Formula; Space group; Functional; Result
Tl₄RhSbCl₁₂; P4/mmm; r2SCAN+rVV10 shifted to the HSE06 gap; "index of refraction at 589 nm for light polarized perpendicular to the c-axis 2.28; refractive index nc at 589 nm 1.65"
K₂In₂SnO₆; C2/m; r2SCAN shifted to the HSE06 gap; "refractive index along c* at a wavelength of 589 nm 1.77; index of refraction for b-polarized light (589 nm) 1.86; na(589 nm) 1.86"
ordered W₀.₇₅Mo₀.₂₅Te₂; P-6m2; r2SCAN shifted to the HSE06 gap + SOC; "index of refraction at 589 nm for light polarized perpendicular to the c-axis 4.64; refractive index nc at 589 nm 3.87"
Cs2AmCl8; C2/m; r2SCAN+rVV10 shifted to the HSE06 gap; "refractive index at 589 nm for light polarized at 38° to b 1.85; refractive index (589 nm, 38° from c) 1.86; refractive index at 589 nm for light polarized almost perpendicular to the bc plane 2.23"